formula & method & result \\
\hline
chalcopyrite magnesium silicon arsenide (MgSiAs2) & first-order quasi-harmonic phonons in HSE06 (with r2SCAN's k-mesh correction) & average linear thermal expansion coefficient at 300 K (HSE06) 4.5 ×10⁻⁶ K⁻¹; HSE06 average coefficient of linear thermal expansion between 300 and 1000 K 5.3 ×10⁻⁶ K⁻¹; thermodynamic Grüneisen parameter at 300 K calculated with the HSE06 hybrid functional 0.55; HSE06 thermal pressure coefficient at 300 K 0.86 MPa/K; B_Reuss at 300 K from HSE06 63.7 GPa; heat capacity at constant pressure at 300 K by HSE06 88.8 J/(mol K) \\
CoSn2 & r²SCAN & volume change relative to the constituent elements -17.8 %; enthalpy of formation 7.44 kJ/mol; E_hull (compound itself excluded from the hull) 9.9 kJ/mol; Young's modulus (Y) 160 GPa; K 116 GPa; shear modulus 63 GPa \\